| Crystal | Space group | Functional | Density of states within about 0.2 eV of the Fermi level [states/eV per atom] | Mean Fermi velocity [10⁵ m/s] | Shear modulus (Hill average) [GPa] | Young's modulus (Hill average) [GPa] | Elastic constant C11 [GPa] | Elastic constant C12 [GPa] |
|---|---|---|---|---|---|---|---|---|
| AgCuSi | P-6m2 | GGA-PBEsol | 0.282 | 8.108 | 13.92 | 40.28 | 202.2 | 118.9 |